Calculations on InAlN2 (space group Pmc21) with LAK yield a cell volume V of 104.5 Å³ and a number of formula units Z of 2. Calculations on LiCaAlF6 (space group P312) with PW91 yield a volume of the unit cell (Z = 1) of 108.1 Å³. Calculations on GeB2O3(OH)2 (space group Cm) with DFT-r2SCAN yield a cell volume V (Z = 2) of 183.6 Å³. Calculations on Pd3GaSn (space group P21/m) with DFT-r2SCAN yield a unit cell volume (10 atoms) of 163.3 Å³. With r2SCAN+rVV10, we obtain for C6H10N18O2 (space group P-1) a unit cell volume of 348.8 Å³ and a number of formula units Z of 1. With EAM (force field), we obtain for Ta2PdNi3Al2 (space group P3m1) a volume of the unit cell (8 atoms) of 121.5 Å³. Calculations on Rb2Ca3Si4Te4O24 (space group R-3) with r2SCAN+rVV10 yield a unit cell volume (hexagonal axes, 111 atoms) of 1380 Å³ and a volume per atom of 12.43 Å³. Calculations on PbHg3S2Te2 (space group R3m) with DFT (LDA) yield a unit cell volume (hexagonal axes, Z = 3) of 742.6 Å³.